vanadium trichloride in R-3 was studied in HSE06 hybrid DFT, where its net magnetic moment equals 2.0 μB/formula unit.
Within rev-vdW-DF2, Hg4ScF5 in Cmmm is found to have a net magnetic moment of 0.00 μB/formula unit.
Mn3CoSi in P213 was studied in HSE06 hybrid DFT, where its net magnetic moment equals 12.00 μB/formula unit.
SrMg<sub>2</sub>O<sub>3</sub> in Immm was studied in HSE06 hybrid DFT, where its net magnetic moment equals 0.00 μB/formula unit.
Within r2SCAN meta-GGA, CdSiN<sub>2</sub> in I-42d is found to have a net magnetic moment of 0.00 μB/formula unit.
Within r²SCAN+rVV10, Tl<sub>2</sub>I<sub>4</sub>O<sub>3</sub> in P-1 is found to have a net magnetic moment of 0.00 μB/formula unit.
Within r2SCAN meta-GGA, Ta4NiGe in P4/mcc is found to have a net magnetic moment of 0.00 μB/formula unit.
stannite copper manganese tin selenide in I-42m was studied in r²SCAN+rVV10 (remark: other calculations of this phase find no net moment), where its net magnetic moment equals 4.99 μB/formula unit.
SrVNiAs<sub>2</sub> in I-4m2 was studied in r2SCAN meta-GGA (remark: other calculations of this phase find no net moment), where its net magnetic moment equals 1.18 μB/formula unit.
Ba<sub>4</sub>TiSn<sub>2</sub>RuO<sub>12</sub> in R-3m was studied in HSEsol (remark: another spin order may be lower), where its net magnetic moment equals 2.0 μB/formula unit.
YAuTl in F-43m was studied in r2SCAN meta-GGA, where its net magnetic moment equals 0.00 μB/formula unit.
BNH2 in R3m was studied in r²SCAN+rVV10, where its net magnetic moment equals 0.00 μB/formula unit.
IrSi<sub>7</sub>O<sub>16</sub> in C2 was studied in r²SCAN0 (remark: the magnetic order is undecided), where its net magnetic moment equals 3.00 μB/formula unit.
cupromolybdite (Cu<sub>3</sub>Mo<sub>2</sub>O<sub>9</sub>) was studied in r²SCAN+U, where its net magnetic moment equals 0.00 μB/formula unit.
half-Heusler NbRuSb in F-43m was studied in HSE06 hybrid DFT, where its net magnetic moment equals 0.00 μB/formula unit.
Within HSE06 hybrid DFT, Hg<sub>2</sub>PtF<sub>6</sub> in R-3 is found to have a net magnetic moment of 0.00 μB/formula unit.